DFT results

* amorphous In90Mg10 oxide: r2SCAN+rVV10 (remark: a learned potential made the glass; this method failed its lab check; its conductivities tend to be low) thermal conductivity (Allen-Feldman, 300 K) 0.777 W m⁻¹ K⁻¹, thermal diffusivity coefficient at 300 K 0.314 mm²/s
* Si30N22H48 glass (at.%, density 2.353 g/cm³): r2SCAN+rVV10 (remark: a learned potential made the glass; the glass is under strong stress; this method failed its lab check; its conductivities tend to be low) thermal conductivity (Allen-Feldman, 300 K) 0.884 W m⁻¹ K⁻¹, thermal diffusivity coefficient at 300 K 0.420 mm²/s
* (Al2O3)0.388(HfO2)0.45(Sc2O3)0.163 glass: r2SCAN+rVV10 (remark: a learned potential made the glass; this method failed its lab check; its conductivities tend to be low) thermal conductivity (Allen-Feldman, 300 K) 1.03 W m⁻¹ K⁻¹, thermal diffusivity coefficient at 300 K 0.410 mm²/s
* As16Te58Se26 glass: r2SCAN+rVV10 (remark: a learned potential made the glass; this method failed its lab check; its conductivities tend to be low) thermal conductivity (Allen-Feldman, 300 K) 0.137 W m⁻¹ K⁻¹, thermal diffusivity coefficient at 300 K 0.114 mm²/s
* Hf0.7Y0.3O0.925N0.617 glass: r2SCAN+rVV10 (remark: a learned potential made the glass; this method failed its lab check; its conductivities tend to be low) thermal conductivity (Allen-Feldman, 300 K) 0.782 W m⁻¹ K⁻¹, thermal diffusivity coefficient at 300 K 0.333 mm²/s
* (TiO2)0.936(Al2O3)0.064 glass: r2SCAN+rVV10 (remark: a learned potential made the glass; this method failed its lab check; its conductivities tend to be low) thermal conductivity (Allen-Feldman, 300 K) 1.24 W m⁻¹ K⁻¹, thermal diffusivity coefficient at 300 K 0.472 mm²/s
* B32C63H5 glass (at.%, density 2.732 g/cm³): r2SCAN+rVV10 (remark: a learned potential made the glass; the glass is under strong stress; this method failed its lab check; its conductivities tend to be low) thermal conductivity (Allen-Feldman, 300 K) 1.93 W m⁻¹ K⁻¹, thermal diffusivity coefficient at 300 K 0.830 mm²/s
* (Al2O3)0.446(B2O3)0.207(SiO2)0.264(SrO)0.083 glass: r2SCAN+rVV10 (remark: a learned potential made the glass; this method failed its lab check; its conductivities tend to be low) thermal conductivity (Allen-Feldman, 300 K) 0.931 W m⁻¹ K⁻¹, thermal diffusivity coefficient at 300 K 0.448 mm²/s
* Ge13As15Se72 glass: r2SCAN+rVV10 (remark: a learned potential made the glass; this method failed its lab check; its conductivities tend to be low) thermal conductivity (Allen-Feldman, 300 K) 0.135 W m⁻¹ K⁻¹, thermal diffusivity coefficient at 300 K 0.105 mm²/s
* Ge7Te38S55 glass: r2SCAN+rVV10 (remark: a learned potential made the glass; this method failed its lab check; its conductivities tend to be low) thermal conductivity (Allen-Feldman, 300 K) 0.144 W m⁻¹ K⁻¹, thermal diffusivity coefficient at 300 K 0.112 mm²/s
* (Ta2O5)0.576(HfO2)0.305(Y2O3)0.119 glass: r2SCAN+rVV10 (remark: a learned potential made the glass; this method failed its lab check; its conductivities tend to be low) thermal conductivity (Allen-Feldman, 300 K) 0.714 W m⁻¹ K⁻¹, thermal diffusivity coefficient at 300 K 0.312 mm²/s
* (SiO2)0.38(BaO)0.28(PbO)0.22(TeO2)0.12 glass: r2SCAN+rVV10 (remark: a learned potential made the glass; this method failed its lab check; its conductivities tend to be low) thermal conductivity (Allen-Feldman, 300 K) 0.372 W m⁻¹ K⁻¹, thermal diffusivity coefficient at 300 K 0.210 mm²/s
* amorphous Ge32Sb32Se36: r2SCAN+rVV10 (remark: a learned potential made the glass; this method failed its lab check; its conductivities tend to be low) thermal conductivity (Allen-Feldman, 300 K) 0.172 W m⁻¹ K⁻¹, thermal diffusivity coefficient at 300 K 0.123 mm²/s
* Si16Te84 glass: r2SCAN+rVV10 (remark: a learned potential made the glass; this method failed its lab check; its conductivities tend to be low) thermal conductivity (Allen-Feldman, 300 K) 0.123 W m⁻¹ K⁻¹, thermal diffusivity coefficient at 300 K 0.113 mm²/s
* amorphous Al53Y47 oxynitride with 35% N: r2SCAN+rVV10 (remark: a learned potential made the glass; this method failed its lab check; its conductivities tend to be low) thermal conductivity (Allen-Feldman, 300 K) 0.920 W m⁻¹ K⁻¹, thermal diffusivity coefficient at 300 K 0.409 mm²/s
* Ge6Si10Te49Se35 glass: r2SCAN+rVV10 (remark: a learned potential made the glass; the alloy has partly unmixed; this method failed its lab check; its conductivities tend to be low) thermal conductivity (Allen-Feldman, 300 K) 0.122 W m⁻¹ K⁻¹, thermal diffusivity coefficient at 300 K 0.105 mm²/s
* (HfO2)0.66(SiO2)0.34 glass: r2SCAN+rVV10 (remark: a learned potential made the glass; this method failed its lab check; its conductivities tend to be low) thermal conductivity (Allen-Feldman, 300 K) 0.655 W m⁻¹ K⁻¹, thermal diffusivity coefficient at 300 K 0.291 mm²/s
* (Bi2O3)0.398(PbO)0.496(Ta2O5)0.105 glass: r2SCAN+rVV10 (remark: a learned potential made the glass; this method failed its lab check; its conductivities tend to be low) thermal conductivity (Allen-Feldman, 300 K) 0.413 W m⁻¹ K⁻¹, thermal diffusivity coefficient at 300 K 0.220 mm²/s
* Ga5Ge18Te77 glass: r2SCAN+rVV10 (remark: a learned potential made the glass; this method failed its lab check; its conductivities tend to be low) thermal conductivity (Allen-Feldman, 300 K) 0.129 W m⁻¹ K⁻¹, thermal diffusivity coefficient at 300 K 0.111 mm²/s
* (In2O3)0.394(Ga2O3)0.181(SnO2)0.283(ZnO)0.142 glass: r2SCAN+rVV10 (remark: a learned potential made the glass; this method failed its lab check; its conductivities tend to be low) thermal conductivity (Allen-Feldman, 300 K) 0.802 W m⁻¹ K⁻¹, thermal diffusivity coefficient at 300 K 0.318 mm²/s
* (Ga2O3)0.615(In2O3)0.165(ZnO)0.165(Al2O3)0.055 glass: r2SCAN+rVV10 (remark: a learned potential made the glass; this method failed its lab check; its conductivities tend to be low) thermal conductivity (Allen-Feldman, 300 K) 0.832 W m⁻¹ K⁻¹, thermal diffusivity coefficient at 300 K 0.326 mm²/s
* Ge44Te56 glass: r2SCAN+rVV10 (remark: a learned potential made the glass; this method failed its lab check; its conductivities tend to be low) thermal conductivity (Allen-Feldman, 300 K) 0.155 W m⁻¹ K⁻¹, thermal diffusivity coefficient at 300 K 0.121 mm²/s
* (Al2O3)0.63(Y2O3)0.37 glass: r2SCAN+rVV10 (remark: a learned potential made the glass; this method failed its lab check; its conductivities tend to be low) thermal conductivity (Allen-Feldman, 300 K) 1.04 W m⁻¹ K⁻¹, thermal diffusivity coefficient at 300 K 0.437 mm²/s
* Ge30Sb10Se60 glass (at.%): r2SCAN+rVV10 (remark: a learned potential made the glass; this method failed its lab check; its conductivities tend to be low) thermal conductivity (Allen-Feldman, 300 K) 0.169 W m⁻¹ K⁻¹, thermal diffusivity coefficient at 300 K 0.125 mm²/s
* (TiO2)0.471(ZnO)0.325(BaO)0.157(Ta2O5)0.047 glass: r2SCAN+rVV10 (remark: a learned potential made the glass; this method failed its lab check; its conductivities tend to be low) thermal conductivity (Allen-Feldman, 300 K) 0.776 W m⁻¹ K⁻¹, thermal diffusivity coefficient at 300 K 0.318 mm²/s
* (In2O3)0.379(ZnO)0.331(ZrO2)0.29 glass: r2SCAN+rVV10 (remark: a learned potential made the glass; this method failed its lab check; its conductivities tend to be low) thermal conductivity (Allen-Feldman, 300 K) 0.835 W m⁻¹ K⁻¹, thermal diffusivity coefficient at 300 K 0.332 mm²/s
* (In2O3)0.667(SnO2)0.333 glass: r2SCAN+rVV10 (remark: a learned potential made the glass; this method failed its lab check; its conductivities tend to be low) thermal conductivity (Allen-Feldman, 300 K) 0.782 W m⁻¹ K⁻¹, thermal diffusivity coefficient at 300 K 0.318 mm²/s
* Ge25Te27Se48 glass: r2SCAN+rVV10 (remark: a learned potential made the glass; this method failed its lab check; its conductivities tend to be low) thermal conductivity (Allen-Feldman, 300 K) 0.121 W m⁻¹ K⁻¹, thermal diffusivity coefficient at 300 K 0.101 mm²/s
* amorphous Zr69Hf24Al7 oxynitride with 50% N: r2SCAN+rVV10 (remark: a learned potential made the glass; this method failed its lab check; its conductivities tend to be low) thermal conductivity (Allen-Feldman, 300 K) 0.893 W m⁻¹ K⁻¹, thermal diffusivity coefficient at 300 K 0.372 mm²/s
* Si79N14H7 glass (at.%, density 2.344 g/cm³): r2SCAN+rVV10 (remark: a learned potential made the glass; this method failed its lab check; its conductivities tend to be low) thermal conductivity (Allen-Feldman, 300 K) 0.715 W m⁻¹ K⁻¹, thermal diffusivity coefficient at 300 K 0.409 mm²/s
* amorphous Ge36As20Se44: r2SCAN+rVV10 (remark: a learned potential made the glass; this method failed its lab check; its conductivities tend to be low) thermal conductivity (Allen-Feldman, 300 K) 0.180 W m⁻¹ K⁻¹, thermal diffusivity coefficient at 300 K 0.125 mm²/s
* Ge33Se67 glass: r2SCAN+rVV10 (remark: a learned potential made the glass; this method failed its lab check; its conductivities tend to be low) thermal conductivity (Allen-Feldman, 300 K) 0.155 W m⁻¹ K⁻¹, thermal diffusivity coefficient at 300 K 0.124 mm²/s